When Hf2V2C3N (R-3m) is calculated with PBEsol+DMFT, the Sommerfeld parameter γ is 6.184 mJ/(mol K²).